Calculated properties

Within DFT (r2SCAN), AuCu3-type In3Y (space group Pm-3m) is found to have a total spin moment per formula unit of 0.00 μB.
ScBC (space group P63/mmc) was studied in DFT (r2SCAN), where its total magnetic moment equals 0.00 μB/formula unit.
Co3MnTiGe (space group P3m1) was studied in DFT (r2SCAN), where its total spin moment per formula unit equals 6.0 μB.
VEuO3 (space group Pm-3m) was studied in DFT-PBE, where its magnetic moment equals 6.63 μB per formula unit.
CdZn2Mn6V3 (space group Cmmm) was studied in DFT (r2SCAN) (remark: doubtful; another spin order may be lower), where its net magnetic moment equals 13.68 μB per formula unit.
Fe3Cu2Co2 (space group C2/m) was studied in DFT (LDA) (remark: another spin order may be lower), where its net magnetic moment equals 10.26 μB per formula unit.
Within r2SCAN+rVV10, PdNi2Tl (space group P4/mmm) (remark: another spin order may be lower) is found to have a net moment of 0.90 μB per formula unit.
Within DFT (LDA), DyY (space group R-3m) (remark: another spin order may be lower) is found to have a total magnetic moment of 4.69 μB/formula unit.
Within r2SCANh, Al3InP4 (space group P-43m) is found to have a magnetic moment per formula unit of 0.00 μB.
TaK3Se4 (space group Pnma) was studied in r2SCAN+rVV10, where its magnetic moment per formula unit equals 0.00 μB.
K2S (space group Fm-3m) was studied in DFT (r2SCAN), where its net moment equals 0.00 μB/formula unit.
KFe2Al3Si2O12H2 (space group P1) was studied in DFT (r2SCAN), where its magnetic moment per formula unit equals 0.00 μB.
LiYF4 (space group P4/nbm) was studied in DFT (r2SCAN), where its total spin moment equals 0.00 μB per formula unit.
Within DFT (r2SCAN), ZnPt4Si3 (space group Pm) is found to have a net magnetic moment per formula unit of 0.00 μB.
Within DFT (r2SCAN), Cd2Y (space group P6/mmm) is found to have a net moment of 0.23 μB per formula unit.
Within DFT (r2SCAN), BaCuO2(O2) (space group P-1) is found to have a total magnetic moment of 0.00 μB per formula unit.
Within DFT (r2SCAN), Ba2YOsO6 (space group Fm-3m) is found to have a total magnetic moment of 0.00 μB/formula unit.
Within DFT (r2SCAN), Ba4CoOs2O12 (space group R-3m) (remark: the magnetic order is undecided) is found to have a magnetic moment of 0.00 μB/formula unit.
CuNbO3 (space group C2) was studied in DFT (r2SCAN), where its magnetic moment equals 0.00 μB per formula unit.
Al8Ni4Fe3 (space group Pm-3m) was studied in DFT (r2SCAN), where its net magnetic moment equals 0.94 μB per formula unit.
Within DFT-PBEsol, zb-MnAs is found to have a magnetic moment per formula unit of 3.29 μB.
Within hybrid DFT (HSE06), double perovskite WNiBa2O6 (remark: other calculations of this phase find no net moment) is found to have a magnetic moment per formula unit of 2.0 μB.
Ti6V2C5 (space group R-3m) was studied in DFT-PBE, where its net magnetic moment equals 0.00 μB/formula unit.
Within DFT (r2SCAN), Be5B2F16 (space group P-4) is found to have a net moment of 0.00 μB/formula unit.